{"compound": "PrAcO2Te", "space_group": "Pmmn, No. 59", "method": "r2SCAN", "unit cell volume [Å³]": 465.8, "number of atoms in the cell": 20}
{"compound": "La2TeSeS", "space_group": "P2/m, No. 10", "method": "rVV10", "unit cell volume [Å³]": 341.3, "number of formula units Z": 2, "volume per atom [Å³]": 34.13}
{"compound": "C5Si3", "space_group": "Cm, No. 8", "method": "r2SCAN+SOC", "unit cell volume [Å³]": 147.0, "number of formula units Z": 2}
{"compound": "Zr2TiVS8", "space_group": "P-3m1, No. 164", "method": "r2SCAN+D3(BJ)", "unit cell volume [Å³]": 245.4, "number of atoms in the cell": 12}
{"compound": "Hg2CdTe3", "space_group": "Cc, No. 9", "method": "r2SCAN+rVV10", "unit cell volume (Z = 4) [Å³]": 833.8}
{"compound": "MgNbCo2", "space_group": "P4/mmm, No. 123", "method": "r2SCAN-L", "unit cell volume [Å³]": 57.39, "number of formula units Z": 1}
{"compound": "Ga3AlNAs3", "space_group": "Amm2, No. 38", "method": "PET-MAD-S 1.6 (machine-learned potential)", "unit cell volume (16 atoms) [Å³]": 315.7, "volume per atom [Å³]": 19.73}
{"compound": "Na3SbTe4", "space_group": "I-43m, No. 217", "method": "PBEsol", "unit cell volume (Z = 2) [Å³]": 492.6}
{"compound": "TiZnGa", "space_group": "P-6m2, No. 187", "method": "PBEsol", "unit cell volume (Z = 1) [Å³]": 44.41}
{"compound": "IrN2", "space_group": "P21/c", "method": "GAM", "unit cell volume [Å³]": 112.8, "number of atoms in the cell": 12}
{"compound": "Cs2PbIBrCl2", "space_group": "I4mm, No. 107", "method": "r2SCAN+rVV10", "unit cell volume [Å³]": 582.5, "number of atoms in the cell": 14}
{"compound": "Nb3Se8Br4", "space_group": "Ccce, No. 68", "method": "r2SCAN+rVV10", "unit cell volume (Z = 4) [Å³]": 1603, "volume per atom [Å³]": 26.72}